crystal  symmetry  theory  result
WMo3 intermetallic  R-3m, rhombohedral  EAM (force field)  unit-cell volume (hexagonal axes) 189.0 Å³; number of formula units Z 3; volume per atom 15.75 Å³
strontium indium oxide SrInO3  Pm-3m, cubic  TPSS  conventional cell volume (5 atoms) 73.15 Å³; volume per atom 14.63 Å³
ThGeO4  I41/amd  HSE06  unit cell volume (Z = 4) 343.4 Å³; volume per atom 14.31 Å³
Ruddlesden-Popper Ba2ZrO4  I4/mmm  PBEsol  volume of the conventional unit cell 232.0 Å³; number of formula units Z 2; volume per atom 16.57 Å³
Al2GeSe  Pna21  HSE06  volume of the conventional unit cell (Z = 4) 380.5 Å³
lithium holmium nickel germanide Li4Ho5Ni4Ge6  P4/mbm, tetragonal  r²SCAN  volume of the conventional unit cell 661.2 Å³; number of atoms in the cell 38; volume per atom 17.40 Å³
Sc3S4  C2/m  HSE06  conventional cell volume 280.0 Å³; number of formula units Z 2
barium cadmium osmium oxide Ba2CdOsO6  Fm-3m, cubic  MACE-MPA-0 (machine-learned potential)  volume of the unit cell (40 atoms) 608.0 Å³
Pt2CdCu  P4/mmm  PBEsol  conventional cell volume 59.51 Å³; number of formula units Z 1
scandium gallium oxide ScGaO3  Cm, monoclinic  LDA  unit-cell volume (20 atoms) 217.3 Å³
ordered SnS0.25Se0.75  P4/mmm, tetragonal  r²SCAN  volume of the unit cell (8 atoms) 211.8 Å³; volume per atom 26.48 Å³
C4H16Cl4N2O2Pd  P21/c, monoclinic  r²SCAN+rVV10  unit-cell volume (58 atoms) 591.6 Å³
magnesium cadmium zinc oxide MgCdZn6O8  Pm, monoclinic  r²SCAN  unit cell volume 198.2 Å³; number of formula units Z 1
Sc3RhCo2  P4/mmm  MACE-MPA-0 (machine-learned potential)  unit cell volume (6 atoms) 94.76 Å³
Mg2Si  Fm-3m  LDA  cell volume (12 atoms) 244.8 Å³
barium indium phosphide BaInP  Pnma, orthorhombic  PBEsol  unit-cell volume (12 atoms) 349.5 Å³
AuLi4NI2  Immm, orthorhombic  MS0  unit cell volume (16 atoms) 334.3 Å³
potassium indium fluoride K3InF6  P21/c, monoclinic  r²SCAN  unit cell volume 352.8 Å³; number of formula units Z 2
Ga2ZnSiAsP3  Cm, monoclinic  PBEsol  unit cell volume 320.0 Å³; number of atoms in the cell 16; volume per atom 20.00 Å³
hafnium titanium nitride HfTiN  Pmn21, orthorhombic  PET-OMAD-S (machine-learned potential)  cell volume 80.97 Å³; number of atoms in the cell 6
olivine-type Mn2SiS4  Pnma  r²SCAN+rVV10  unit cell volume (Z = 4) 542.9 Å³
Al2AsP  R3m  PET-OMat-S (machine-learned potential)  unit cell volume (hexagonal axes) 265.9 Å³; number of formula units Z 3; volume per atom 22.16 Å³
SnSi4C5  I-4m2  GFN1-xTB (tight binding)  conventional cell volume 233.2 Å³; number of formula units Z 2; volume per atom 11.66 Å³
Pb6Te3Se2S  Pmm2  r²SCAN+rVV10  unit-cell volume 374.3 Å³; number of atoms in the cell 12